r2SCAN meta-GGA gives ZrMnFePd5 (I4mm) a cell volume of 242.9 Å³ and a number of atoms in the cell of 16.
SevenNet-0 (machine-learned potential) predicts that CrRbSe2 (C2/c) has a cell volume (16 atoms) of 530.3 Å³.
DFT (PBEsol) gives Ga2AlN3 (Cmc21) a cell volume (24 atoms) of 265.4 Å³.
r2SCAN meta-GGA gives Mn2TlS4 (P2/m) a cell volume of 158.8 Å³ and a number of atoms in the cell of 7.
HSE06 hybrid DFT gives HgCdS2 (Pna21) a cell volume of 411.8 Å³ and a number of atoms in the cell of 16.
r2SCAN meta-GGA predicts that Pd2RhV2 (I4/mmm) has a cell volume of 140.3 Å³ and a number of formula units Z of 2.
DFT (PBE) predicts that NbGaSn2O6 (P4/mmm) has a cell volume (10 atoms) of 127.7 Å³.
r2SCAN meta-GGA predicts that W5Mo (C2/m) has a cell volume of 190.4 Å³ and a number of formula units Z of 2.
PET-MAD-S 1.6 (machine-learned potential) predicts that Y2ScInN4 (Pmmm) has a cell volume of 107.4 Å³ and a number of atoms in the cell of 8.
r2SCAN+U predicts that Tl2MnCrCl6 (P21/c) has a cell volume (20 atoms) of 507.2 Å³ and a volume per atom of 25.36 Å³.
r2SCAN meta-GGA gives TlZrB (P63/mmc) a cell volume of 204.5 Å³, a number of formula units Z of 4 and a volume per atom of 17.04 Å³.
DFT (PBEsol) predicts that Mg2BaS3 (P-3m1) has a cell volume (6 atoms) of 129.9 Å³.